DFT results

formula & symmetry & case & functional & remark & result & experiment \\
\hline
monoclinic Al2 Cu1 Pd1 Zr2 & C2/m, No. 12 & - & optB88-vdW & doubtful: a missing or small moment may come from starting with too little spin, or none & DOS within ~0.4 eV of E$_{F}$ 1.000 states/eV per atom; largest local magnetic moment (spin contribution) 0.000 μ_B & - \\
titanium carbide (100) (Fm$\bar{3}$m)/BeO$_{2}$H$_{2}$(011) (P2$_{1}$2$_{1}$2$_{1}$) interface & - & - & r2SCAN+rVV10 & - & minimum atom–atom distance between film and substrate 2.15 angstrom; interface dipole (ID) 1.53 eV & - \\
tetragonal Nb3 S2 & I4/mmm, No. 139 & - & r²SCAN & - & superconducting gap parameter Δ 0.24 meV; relative variation of the superconducting energy gap Δ 120 %; London length λ$_{L}$ 58 nm; coherence length in the superconducting state 320 nm; electronic specific heat coefficient γ including electron-phonon enhancement 7.1 mJ/(K² mol of formula units); D(E$_{F}$) including both spins 0.40 per eV per atom & - \\
tetragonal silica (SiO$_{2}$) & I4$_{1}$/amd, No. 141 & -0.5% uniaxial strain along [100] & r²SCAN & - & frequency of the lowest Γ-point optical mode (negative values denote imaginary frequencies) -36.77 cm⁻¹; orientationally averaged electronic relative permittivity ε$_{r}$,∞ 1.819; long-wavelength index of refraction (isotropic average) 1.349 & unstrained SiO2 (amorphous): electronic permittivity 2.25, refractive index 1.458 (visible) \\
monoclinic Al5 Te6 & C2/m, No. 12 & - & MACE-MPA-0 (machine-learned potential) & without LO-TO splitting & highest-frequency Γ mode without LO–TO splitting 272 cm⁻¹ & - \\
monoclinic rubidium hydrosulfide (RbSH) & P2$_{1}$/m, No. 11 & - & r2SCAN+rVV10 & - & formation energy from the elements -0.92 eV atom⁻¹ & RbSH (R-3m): formation enthalpy -62.4 kcal/mol (298 K) \\
orthorhombic La5 Ru1 Sn2 & Pbam, No. 55 & (110) surface plane, outermost layer Sn, subsurface 2 La and, on the other side, outermost layer La, subsurface La and Sn & r²SCAN & - & surface energy averaged over both terminations 0.90 J/m²; mean tensile surface stress averaged over in-plane directions 0.9 N/m & - \\
Sr2IrAu3Sn4 & P-4m2 & - & r²SCAN & - & lightness (L*) 78; color coordinate a* 2; CIELAB b* 10; colour coordinate C* (CIELAB) 10 & - \\
Li2AgPuCl8 & P-1 & - & r2SCAN+U & - & volume 25.4 Å^3/atom & - \\
BaGeO3 & P-62m & - & r²SCAN & - & longitudinal e$_{max}$ 0.08 C m⁻²; piezoelectric coefficient d$_{33}$ maximized over crystal orientation 2.0 pC/N; maximum shear piezoelectric coefficient d 3.9 pC/N; hydrostatic piezoelectric strain coefficient (magnitude) 0.0 pC/N; maximum longitudinal g coefficient 27.0 mV m/N; square of the maximum thickness-mode electromechanical coupling factor 0.1 % & - \\
CuIn2AsSe2 & I-4m2 & - & r2SCAN+rVV10 & - & unsigned quadrupole coupling constant (QCC) of In 69.9 MHz; frequency of the uppermost In NQR line 11.0 MHz; EFG V$_{zz}$ (As) 2.27 ×10²¹ V/m²; η of the EFG at As 0.00; unsigned quadrupole coupling constant (QCC) of As 17.0 MHz; frequency of the uppermost As NQR line 8.52 MHz & - \\
monoclinic In3 Pt7 & C2/m, No. 12 & - & r²SCAN & - & shear modulus 53 GPa; elastic modulus (E) 147 GPa & - \\